DFT results

At the r2SCAN meta-GGA level, La3AlGe3 (Imm2) shows a unit-cell volume of 360.4 Å³, a number of atoms in the cell of 14 and a volume per atom of 25.74 Å³.

At the PET-MAD-S 1.6 (machine-learned potential) level, In4GeS3 (I4/mmm) shows a unit-cell volume (16 atoms) of 354.2 Å³ and a volume per atom of 22.14 Å³.